[r²SCAN] monoclinic RuAsTe (space group P21/c, monoclinic): one-dimensional rms displacement of Ru atoms at 298 K = 0.053 Å, one-dimensional rms displacement of As atoms at 298 K = 0.062 Å, one-dimensional rms displacement of Te atoms at 298 K = 0.060 Å
[r²SCAN] orthorhombic La2WN4 (space group Fddd, orthorhombic): one-dimensional rms displacement of La atoms at 298 K = 0.082 Å, one-dimensional rms displacement of W atoms at 298 K = 0.070 Å, one-dimensional rms displacement of N atoms at 298 K = 0.096 Å
[r²SCAN] orthorhombic MgCd2S3 (space group Imm2, orthorhombic): one-dimensional rms displacement of Mg atoms at 298 K = 0.117 Å, one-dimensional rms displacement of Cd atoms at 298 K = 0.127 Å, one-dimensional rms displacement of S atoms at 298 K = 0.112 Å
[r²SCAN] 5H-CaAlSi: one-dimensional rms displacement of Ca atoms at 298 K = 0.102 Å, one-dimensional rms displacement of Al atoms at 298 K = 0.128 Å, one-dimensional rms displacement of Si atoms at 298 K = 0.097 Å
[r2SCAN+rVV10] HfZr2S6 (space group C2/m): one-dimensional rms displacement of Hf atoms at 298 K = 0.092 Å, one-dimensional rms displacement of Zr atoms at 298 K = 0.097 Å, one-dimensional rms displacement of S atoms at 298 K = 0.089 Å
[r2SCAN+U] tetragonal FeTaMoO6 (space group P42nm, tetragonal): one-dimensional rms displacement of Fe atoms at 298 K = 0.074 Å, one-dimensional rms displacement of Ta atoms at 298 K = 0.074 Å, one-dimensional rms displacement of Mo atoms at 298 K = 0.068 Å, one-dimensional rms displacement of O atoms at 298 K = 0.078 Å
[r2SCAN+rVV10] cubic CePtBi (space group F-43m, cubic): one-dimensional rms displacement of Ce atoms at 298 K = 0.075 Å, one-dimensional rms displacement of Pt atoms at 298 K = 0.094 Å, one-dimensional rms displacement of Bi atoms at 298 K = 0.077 Å
[r²SCAN] AgCrSnSe2S2 (space group Imm2): one-dimensional rms displacement of Ag atoms at 298 K = 0.129 Å, one-dimensional rms displacement of Cr atoms at 298 K = 0.086 Å, one-dimensional rms displacement of Sn atoms at 298 K = 0.097 Å, one-dimensional rms displacement of Se atoms at 298 K = 0.093 Å, one-dimensional rms displacement of S atoms at 298 K = 0.093 Å
[r²SCAN] orthorhombic Ba2Sc2O5 (space group Pbam, orthorhombic): one-dimensional rms displacement of Ba atoms at 298 K = 0.081 Å, one-dimensional rms displacement of Sc atoms at 298 K = 0.066 Å, one-dimensional rms displacement of O atoms at 298 K = 0.093 Å
[r2SCAN+rVV10] rhombohedral La3BiS6 (space group R-3, rhombohedral): one-dimensional rms displacement of La atoms at 298 K = 0.105 Å, one-dimensional rms displacement of Bi atoms at 298 K = 0.107 Å, one-dimensional rms displacement of S atoms at 298 K = 0.116 Å
[r2SCAN+U] monoclinic HfVO4 (space group P2/c, monoclinic): one-dimensional rms displacement of Hf atoms at 298 K = 0.055 Å, one-dimensional rms displacement of V atoms at 298 K = 0.056 Å, one-dimensional rms displacement of O atoms at 298 K = 0.068 Å
[r2SCAN+rVV10] hexagonal zirconium diselenide (space group P63mc, hexagonal): one-dimensional rms displacement of Zr atoms at 298 K = 0.097 Å, one-dimensional rms displacement of Se atoms at 298 K = 0.087 Å
[r²SCAN] orthorhombic Ce2MnN3 (space group Immm, orthorhombic): one-dimensional rms displacement of Ce atoms at 298 K = 0.058 Å, one-dimensional rms displacement of Mn atoms at 298 K = 0.059 Å, one-dimensional rms displacement of N atoms at 298 K = 0.076 Å
[r²SCAN] rhombohedral Ba7Pt(BO3)6 (space group R-3, rhombohedral): one-dimensional rms displacement of Ba atoms at 298 K = 0.098 Å, one-dimensional rms displacement of Pt atoms at 298 K = 0.068 Å, one-dimensional rms displacement of B atoms at 298 K = 0.088 Å, one-dimensional rms displacement of O atoms at 298 K = 0.104 Å
[r²SCAN] tetragonal CsF2 (space group I4/mmm, tetragonal): one-dimensional rms displacement of Cs atoms at 298 K = 0.157 Å, one-dimensional rms displacement of F atoms at 298 K = 0.190 Å